Formula	Space group	Method	Remark	Result
BaHgSn	No. 194	DFT (PBEsol)	-	magnetic moment 0.00 μB/formula unit
Mg2C	Fm-3m	DFT (r2SCAN)	-	total magnetic moment 0.00 μB per formula unit
Ba2InO4	No. 139	DFT (r2SCAN)	-	magnetic moment 1.00 μB/formula unit
triclinic CuWO4	P-1	DFT (r2SCAN)	-	net magnetic moment 0.00 μB per formula unit
Hf2FeAl3	No. 194	DFT (r2SCAN)	-	total magnetic moment 0.00 μB per formula unit
TlPdCrF6	Pmmm	r²SCAN+U	-	total spin moment 0.00 μB/formula unit
perovskite YTiO3	-	r²SCAN+U	-	total spin moment per formula unit 1.0 μB
YCo3B2	No. 191	DFT (r2SCAN)	-	total magnetic moment 0.00 μB per formula unit
CoNi2	No. 139	DFT-LDA	-	net magnetic moment 3.03 μB/formula unit
CsRbVF2Br4	I-4m2	DFT (r2SCAN)	another spin order may be lower	net magnetic moment per f.u. 1.00 μB
CaZrO3	R-3c	r²SCAN+rVV10	-	total spin moment 0.00 μB/formula unit
Mg2CoPtCu4	No. 139	DFT-LDA	not the ground state	total spin moment 0.77 μB/formula unit
V3Ni4Pt	No. 139	DFT (r2SCAN)	-	net moment per formula unit 0.00 μB
CaLaMn2O6	No. 11	DFT (r2SCAN)	-	net moment per formula unit 7.0 μB
Hf2ZrGe2	No. 65	DFT (r2SCAN)	-	magnetic moment per formula unit 0.00 μB
CaBeO2	No. 122	DFT (r2SCAN)	-	net magnetic moment 0.00 μB/formula unit
Ni7Ge	No. 225	PBEsol+SOC	-	magnetic moment 2.46 μB per formula unit
NiHf2O5	Cmcm	DFT (r2SCAN)	-	net moment 0.00 μB/formula unit
Y2AgCd	No. 123	DFT (r2SCAN)	-	total magnetic moment per formula unit 0.00 μB
ScGaI6	No. 146	r²SCAN+rVV10	-	total spin moment 0.00 μB/formula unit
HfCoSi	No. 216	MS2	another spin order may be lower	total magnetic moment 1.00 μB per formula unit
Cr2CN	P-3m1	DFT (r2SCAN)	another spin order may be lower	magnetic moment 3.69 μB/formula unit
Rb3P7	No. 147	r²SCAN+rVV10	-	magnetic moment 0.00 μB/formula unit
MgInAl2AsSe4	No. 1	r²SCAN+rVV10	-	net magnetic moment 0.00 μB per formula unit